Simulation summary

With DFT-HSE06, we obtain for CuAgHgSnSe2Te2 (C2) ((010) biaxial strain, ε = +1.6%) a strain energy of 2.250 meV per atom and a direction-averaged in-plane stress σip (positive for tension) of 0.759 GPa.